Formula	Symmetry	Case	experiment	Method	Remark	Result
Ba2Sr(BO3)2	C2/m	-	-	r2SCAN	-	density 4.93 g/cm³; energy above competing phases -2 meV/atom; cohesive energy 6.26 eV/atom
Ru$_{2}$NiB$_{2}$	P4/mbm	neutral Ru vacancy defect, 40-atom host supercell, chemical potentials taken from the elemental phases	-	HSE06	doubtful: it includes the strain energy of another functional's geometry	formation energy 1.5 eV
WMo$_{2}$C$_{3}$	Amm2	-	-	HSE06	-	density of states within about 0.2 eV of the Fermi level 0.141 states/eV per atom
Mg(VO)2(PO4)2	P21/c	-	-	r2SCAN+U	-	shear modulus 60.0 GPa; Young's modulus 151 GPa; Poisson ratio 0.26; density 3.39 g/cm³; hydrostatic bulk modulus 98.8 GPa; universal anisotropy index 0.60
La$_{2}$NiB$_{10}$	Pbam	-	-	r2SCAN	-	interband ε2 (3 eV) 8.4; interband ε2 (5 eV) 8.3
Zn$_{2}$In$_{2}$Se$_{5}$	C2	-	-	r2SCAN+rVV10	-	formation energy -0.8 eV per atom
ErBi2O4I	P4/mmm	-	-	r2SCAN	-	mean phonon frequency (Er) 121 cm-1; mean phonon frequency (Bi) 113 cm-1; mean phonon frequency (O) 387 cm-1; mean phonon frequency (I) 74 cm-1
LuGa$_{2}$AlO$_{6}$	R$\bar{3}$	-	-	WC	doubtful: it includes the strain energy of another functional's geometry	formation energy -2.7 eV per atom
MgI$_{2}$/SnS bilayer	-	-	-	r2SCAN+rVV10 with HSE06 band edges	-	electron barrier from the lower sheet into the upper 0.416 eV
La$_{4}$Zr$_{3}$O$_{12}$	P$\bar{1}$	-	-	r2SCAN	-	energy above hull 41 meV/atom; cohesive energy 7.26 eV/atom; density 5.96 g/cm³
Nb$_{3}$W$_{2}$Mo$_{3}$	Immm	-	-	r2SCAN	-	shear modulus 108 GPa; Young's modulus 282 GPa; Poisson ratio 0.31; density 11.8 g/cm³; hydrostatic bulk modulus 246 GPa; universal anisotropy index 0.34
FeNi$_{3}$Zn$_{2}$	P4/mmm	-	-	r2SCAN	-	volume 12 Å³ per atom
AuZnIn$_{2}$	Amm2	-	-	r2SCAN	-	interband ε2 (3 eV) 7.2; interband ε2 (5 eV) 2.3
GaCl$_{2}$	Pnna	-	density 2.74 g/cm³	HSE06	-	computed least direct gap 5.31 eV; density 2.54 g/cm³; energy above competing phases 14 meV/atom
AlB2P2As	I-4m2	(100) surface, 5.2 Å film	-	SCAN	doubtful: it includes the strain energy of another functional's geometry	surface energy 1.3 J/m²
C2H5AgN2O5	P21/c	-	-	r2SCAN+rVV10	-	mean Bader basin volume (Ag) 18.9 Å³; mean Bader basin volume (C) 5.9 Å³; mean Bader basin volume (O) 14.0 Å³; mean Bader basin volume (N) 8.8 Å³; mean Bader basin volume (H) 3.4 Å³
CdFe$_{2}$I$_{6}$Cl$_{2}$	P$\bar{3}$	-	-	r2SCAN+U+rVV10	-	electron density of states mass 4.6 m_e; effective density of conduction states at 300 K 2.5e+20 per cm³; distance to the next conduction band of its spin 0.01 eV; hole mass 2.9 m_e; hole density of states mass 3.9 m_e; effective density of valence states at 300 K 1.9e+20 per cm³
Ca$_{2}$Ni$_{3}$Cu	R$\bar{3}$m	-	-	r2SCAN	-	plasma energy (a) 3.5 eV; plasma energy (c) 3.9 eV
melt-quenched amorphous In$_{2}$O$_{3}$	-	substitutional Ti on the In site, mean over sites, Fermi level at the valence band's top, against ω-Ti and tetragonal In	-	r2SCAN	the same calculation in HSE06 failed its lab check; a learned potential made the glass	formation energy (charge +1) -5.84 eV
RbLiGeF6	P312	(11-20) surface, 10.4 Å film	-	r2SCAN+D3(BJ)	-	surface electron affinity 3.1 eV
BeGeN$_{2}$	I$\bar{4}$2d	-	-	PBEsol	-	lowest optical phonon at the zone centre (negative if imaginary) 256.4 cm⁻¹; mean electronic relative permittivity 5.290; long-wavelength refractive index (mean over directions) 2.300; birefringence (extraordinary less ordinary index) 0.017
YTiSb	I4/mmm	-	-	r2SCAN	-	field gradient Vzz (Sb) 2.71 ×10²¹ V/m²; field gradient's asymmetry (Sb) 0.42; quadrupole coupling size (Sb) 35.6 MHz; highest NQR line (Sb) 10.3 MHz
trigonal silver dicyanamide (AgC$_{2}$N$_{3}$)	-	-	-	r2SCAN+D4	-	mean electronic relative permittivity 3.618; long-wavelength refractive index (mean over directions) 1.902; birefringence (extraordinary less ordinary index) 0.632
Rb$_{7}$O$_{2}$Cl$_{3}$	I4/mmm	-	-	r2SCAN+rVV10	-	formation energy -1.7 eV per atom
VAl2F4	I4/mmm	-	-	HSE06	-	lowest optical phonon at the zone centre (negative if imaginary) 80.19 cm⁻¹
ScNiAl	P$\bar{6}$2m	-	-	r2SCAN	-	bulk modulus 117 GPa
InGaSe$_{3}$	Cc	bands: hse06, direction: fastest, kelvin: 300, field: 100, length: 50	-	ensemble Monte Carlo (on r2SCAN's valleys corrected by HSE06)	-	maximum drift velocity of electrons 1.43 10⁷ cm/s; field at which electrons reach 90% of their maximum velocity 22 kV/cm; field at the electrons' peak velocity 29 kV/cm; fall of the electrons' velocity between the field of its maximum and twice that field 29 %; drift velocity of electrons at 100 kV/cm 0.80 10⁷ cm/s; mean energy of electrons at 100 kV/cm 0.654 eV
Ga$_{2}$AlSb$_{3}$	I$\bar{4}$m2	-	-	r2SCAN and r2SCAN+rVV10	-	largest Pockels coefficient 4.21 pm/V; largest n3r 201 pm/V; largest n3r over the permittivity along the field 14.0 pm/V
Chevrel-phase PuMo$_{6}$Se$_{8}$	-	-	-	r2SCAN	-	mean Bader basin volume (Pu) 22.1 Å³; mean Bader basin volume (Mo) 14.2 Å³; mean Bader basin volume (Se) 25.6 Å³
IrPt4Al5	P4/mmm	on the lattice of IrCo4Al5	-	HSEsol	-	density of states within about 0.2 eV of the Fermi level 0.213 states/eV per atom
ordered LaNiGe$_{0.5}$Si$_{0.5}$	P4mm	-	-	r2SCAN	-	mean Bader basin volume (La) 25.0 Å³; mean Bader basin volume (Ni) 13.9 Å³; mean Bader basin volume (Ge) 23.5 Å³; mean Bader basin volume (Si) 22.1 Å³
La$_{2}$EuS$_{4}$	I$\bar{4}$2d	absolute temperature 300 K	-	r2SCAN	-	lattice thermal conductivity 2.1 W/(m K); isotopically pure lattice thermal conductivity 2.1 W/(m K); lattice thermal conductivity in 100 nm grains 1.4 W/(m K); lattice thermal diffusivity 1.3 mm²/s; isochoric heat capacity 1.63 MJ/(m³ K); heat capacity weighted anharmonic linewidth percent of frequency 2.3